Calculated properties

[r2SCAN] SrIrSi [Cmce]: 5d orbital population per Ir atom (occupied states) = 8.4, DOS-weighted average of E − E_F over occupied Ir 5d states = -2.79 eV, 3p orbital population per Si atom (occupied states) = 3.2, DOS-weighted average of E − E_F over occupied Si 3p states = -3.05 eV
[PBEsol] Ta8Al [I4/mmm], +1% biaxial strain in the (001) plane, other dimensions held: lowest optical phonon frequency at Γ (imaginary shown as negative) = 58.83 cm^-1
[r2SCAN] K3 Nb3 O13 Si2 [P6̄2c]: valence-band separation E_v1 − E_v2 = 0.00 eV
[HSE06] NaGaUCl6 [P-31c]: theoretical electronic band gap = 2.9 eV